DFT results

Task: estimate the r²SCAN result for AgAlCr4Se8 [No. 216].
Answer: depth of the opposite-spin VBM below the overall VBM 0.03 eV and opposite-spin conduction band edge above the CBM 0.03 eV

Q: What does r2SCAN+rVV10 give for LiCe2Br6 [No. 12]?
A: The depth of the opposite-spin VBM below the overall VBM is 3.45 eV and the opposite-spin conduction band edge above the CBM is 0.21 eV.

Task: estimate the r2SCAN+rVV10 result for C13H13CuKN2O3S [No. 2].
Answer: depth of the opposite-spin VBM below the overall VBM 0.01 eV and opposite-spin conduction band edge above the CBM 0.91 eV

Q: What does r2SCAN+U give for FePaOsO6 [No. 15]?
A: The depth of the opposite-spin VBM below the overall VBM is 1.19 eV and the opposite-spin conduction band edge above the CBM is 1.62 eV.

Q: What does r2SCAN+U give for Ag2MnF6 [No. 136]?
A: The depth of the opposite-spin VBM below the overall VBM is 0.05 eV and the opposite-spin conduction band edge above the CBM is 1.28 eV.

Q: What does r2SCAN+U give for MnCr2O4 (manganese chromite) [No. 227]?
A: The depth of the opposite-spin VBM below the overall VBM is 0.09 eV and the opposite-spin conduction band edge above the CBM is 0.11 eV.

Q: What does r2SCAN+U+rVV10 give for Tl3MnIn3Cl8 [No. 166]?
A: The depth of the opposite-spin VBM below the overall VBM is 0.13 eV and the opposite-spin conduction band edge above the CBM is 0.01 eV.

Task: estimate the r2SCAN+U result for Mn3O2F4 [No. 31].
Answer: depth of the opposite-spin VBM below the overall VBM 1.71 eV and opposite-spin conduction band edge above the CBM 2.75 eV